DFT results

Al2PtFe in P4/mmm, No. 123 was studied in EAM (force field), where its volume of the conventional unit cell equals 55.85 Å³ and its number of atoms in the cell equals 4.
Within rev-vdW-DF2, ZrNb2WS8 in P3m1 is found to have a volume of the unit cell of 236.1 Å³ and a number of atoms in the cell of 12.
Within r2SCAN, NiLaBC in P4/nmm, No. 129 is found to have a unit cell volume of 111.0 Å³ and a number of formula units Z of 2.
AlCo2Ta in P4/mmm, No. 123 was studied in PBEsol, where its unit cell volume (4 atoms) equals 49.89 Å³ and its volume per atom equals 12.47 Å³.
Within r2SCAN+D4, LiBi in P4/mmm is found to have a unit cell volume (Z = 1) of 47.14 Å³ and a volume per atom of 23.57 Å³.
ordered Hf0.5Zr0.5O2 in I-4m2, No. 119 was studied in PET-OMat-S (machine-learned potential), where its cell volume (12 atoms) equals 172.4 Å³.
LiClO4·3H2O in P63mc was studied in r2SCAN+rVV10, where its unit cell volume (Z = 2) equals 260.4 Å³.
Within r2SCAN+rVV10, Li2YbGeS4 in I-42m is found to have a unit cell volume (Z = 2) of 306.7 Å³.
Within r2SCAN, SnNb2Ta in Ama2, No. 40 is found to have a unit cell volume (16 atoms) of 297.9 Å³.
Pt5SrSi3 in Cmcm, No. 63 was studied in r2SCAN, where its unit cell volume equals 627.1 Å³ and its number of formula units Z equals 4.
In3Ir2Sc3 in P-62m, No. 189 was studied in r2SCAN+rVV10, where its cell volume (Z = 1) equals 155.9 Å³.
Within r2SCAN+rVV10, Zn3Mn2Sb4 in Pm, No. 6 is found to have a volume of the unit cell (Z = 8) of 1606 Å³ and a volume per atom of 22.31 Å³.
V2NaO4 in C2/m, No. 12 was studied in r2SCAN, where its unit cell volume (14 atoms) equals 162.8 Å³.
Within TPSS, tetragonal SrC2 is found to have a cell volume (6 atoms) of 115.3 Å³.
gray tin (Sn) was studied in MACE-MPA-0 (machine-learned potential), where its volume of the conventional unit cell equals 286.4 Å³, its number of atoms in the cell equals 8 and its volume per atom equals 35.80 Å³.
Within r2SCAN+rVV10, PuBiRb2Te4 in P2/m, No. 10 is found to have a conventional cell volume of 308.0 Å³, a number of atoms in the cell of 8 and a volume per atom of 38.50 Å³.
Zr2SrPbO6 in Fm-3m, No. 225 was studied in MACE-MPA-0 (machine-learned potential), where its unit cell volume equals 594.0 Å³ and its number of atoms in the cell equals 40.
rock salt ZrO in Fm-3m, No. 225 was studied in MS2, where its volume of the unit cell (8 atoms) equals 95.09 Å³.
zinc blende GeSi in F-43m, No. 216 was studied in r2SCAN+rVV10, where its cell volume V equals 169.3 Å³ and its number of formula units Z equals 4.
Cu4PbSrO4 in I-4m2, No. 119 was studied in TM (remark: doubtful: the cell isn't fully relaxed), where its unit-cell volume equals 289.6 Å³ and its number of atoms in the cell equals 20.
Within r2SCAN, In3LiSb2Te2 in P-4m2, No. 115 is found to have a cell volume of 273.9 Å³ and a number of formula units Z of 1.
Cu7LiSb8F48 in Fm-3m, No. 225 was studied in r2SCAN, where its unit cell volume equals 4168 Å³ and its number of formula units Z equals 4.
Within HSE06, HgNaCsSe2 in I-4m2, No. 119 is found to have a cell volume (Z = 2) of 313.2 Å³.
Cu3Pt2Ni in Pmmm, No. 47 was studied in OFR2, where its conventional cell volume (Z = 1) equals 75.38 Å³.
Within HSE12s, IrPtTiMg in F-43m, No. 216 is found to have a conventional cell volume of 238.3 Å³ and a number of atoms in the cell of 16.
ZnLiCsS2 in C2/c, No. 15 was studied in PBEsol, where its cell volume V equals 453.5 Å³, its number of formula units Z equals 4 and its volume per atom equals 22.67 Å³.
Within PET-OMat-S (machine-learned potential), Pt3CoGeSi3 in Pm, No. 6 is found to have a cell volume V (Z = 1) of 118.4 Å³.
Within r2SCAN+rVV10, Al2CuRe2 in I4/mmm, No. 139 is found to have a volume of the unit cell of 136.6 Å³, a number of formula units Z of 2 and a volume per atom of 13.66 Å³.
Within WC, SrCuSi in P-6m2 is found to have a unit cell volume of 66.19 Å³, a number of formula units Z of 1 and a volume per atom of 22.06 Å³.
Within r2SCAN+rVV10, NpCuCsS3 in Cmcm, No. 63 is found to have a cell volume V of 620.6 Å³ and a number of formula units Z of 4.
Within HSE06, Ni3Ti2ZrSi3 in P3m1, No. 156 is found to have a conventional cell volume (9 atoms) of 132.7 Å³ and a volume per atom of 14.74 Å³.
Zr2Al4C5 in R-3m was studied in r2SCAN, where its cell volume (hexagonal axes, 33 atoms) equals 397.0 Å³.